Simulation summary

We ran r²SCAN+U shifted to the HSE06 gap on Mg1 Mn4 O8 (Imm2) and found that its theoretical onset above band gap is 0.38 eV, its onset of direct absorption at 10 per μm is 2.92 eV, its direct absorption at 589 nm is 0.00 per μm and its efficiency of an ideal solar cell 0.5 μm thick by direct absorption is 10.3 %. We ran r²SCAN+rVV10 shifted to the HSE06 gap on NaInGeSe4 (I-4) and found that its theoretical onset above band gap is 0.12 eV, its onset of direct absorption at 10 per μm is 3.30 eV, its direct absorption at 589 nm is 0.00 per μm and its efficiency of an ideal solar cell 0.5 μm thick by direct absorption is 7.2 %. We ran r²SCAN+U shifted to the HSE06 gap on manganese(III) fluoride (P-1) and found that its theoretical onset above band gap is 0.01 eV, its onset of direct absorption at 10 per μm is 3.50 eV, its direct absorption at 589 nm is 0.00 per μm and its efficiency of an ideal solar cell 0.5 μm thick by direct absorption is 16.5 %. We ran r²SCAN+rVV10 shifted to the HSE06 gap on Pb2Zr3S8 (C2/m) and found that its theoretical onset above band gap is 0.33 eV, its onset of direct absorption at 10 per μm is 2.40 eV, its direct absorption at 589 nm is 5.7 per μm and its efficiency of an ideal solar cell 0.5 μm thick by direct absorption is 17.7 %. When Co1 Pd2 Rb2 S4 (Fmmm) is calculated with r²SCAN+rVV10 shifted to the HSE06 gap, the theoretical onset above band gap is 0.20 eV, the onset of direct absorption at 10 per μm is 2.40 eV, the direct absorption at 589 nm is 1.1 per μm and the efficiency of an ideal solar cell 0.5 μm thick by direct absorption is 16.8 %. We ran r²SCAN+rVV10 shifted to the HSE06 gap on Am1 Cl6 K2 (P21/c) and found that its theoretical onset above band gap is 0.15 eV, its onset of direct absorption at 10 per μm is 2.78 eV, its direct absorption at 589 nm is 8.3 per μm and its efficiency of an ideal solar cell 0.5 μm thick by direct absorption is 20.0 %. When Ca3LaP2N (Immm) is calculated with r²SCAN shifted to the HSE06 gap, the theoretical onset above band gap is 0.75 eV, the onset of direct absorption at 10 per μm is 2.62 eV, the direct absorption at 589 nm is 0.89 per μm and the efficiency of an ideal solar cell 0.5 μm thick by direct absorption is 16.2 %. We ran r²SCAN+rVV10 shifted to the HSE06 gap on Br1 H1 Hf1 Te1 (R3m) and found that its theoretical onset above band gap is 0.40 eV, its onset of direct absorption at 10 per μm is 2.66 eV, its direct absorption at 589 nm is 0.00 per μm and its efficiency of an ideal solar cell 0.5 μm thick by direct absorption is 9.5 %. When ordered CsSr0.5Ca0.5Bi (P-4m2) is calculated with r²SCAN shifted to the HSE06 gap + spin-orbit coupling, the theoretical onset above band gap is 0.31 eV, the onset of direct absorption at 10 per μm is 2.00 eV, the direct absorption at 589 nm is 13 per μm and the efficiency of an ideal solar cell 0.5 μm thick by direct absorption is 24.5 %. When RbKSnCl4 (I4mm) is calculated with r²SCAN+rVV10 shifted to the HSE06 gap, the theoretical onset above band gap is 0.00 eV, the onset of direct absorption at 10 per μm is 2.12 eV, the direct absorption at 589 nm is 9.3 per μm and the efficiency of an ideal solar cell 0.5 μm thick by direct absorption is 22.3 %. When manganese tribromide (P-1) is calculated with r²SCAN+U+rVV10 shifted to the HSE06 gap, the theoretical onset above band gap is 0.08 eV, the onset of direct absorption at 10 per μm is 1.62 eV and the efficiency of an ideal solar cell 0.5 μm thick by direct absorption is 30.0 %. We ran r²SCAN+rVV10 shifted to the HSE06 gap on K5 S5 U1 (C2/m) and found that its theoretical onset above band gap is 0.41 eV, its onset of direct absorption at 10 per μm is 3.17 eV, its direct absorption at 589 nm is 0.00 per μm and its efficiency of an ideal solar cell 0.5 μm thick by direct absorption is 3.8 %.